Calculated properties

r2SCAN+DMFT at 600 K with a fixed double counting, paramagnetic, with an assumed rate for phonons run on tetragonal Mn3Co3Ga2 (P-4m2), double counting: fixed, bands: r2scan, kelvin: 600 finished: DMFT-calculated specific electrical resistance at 600 K = 220.3 μΩ cm, thermopower S (DMFT, PM phase, 600 K) = -17 μV/K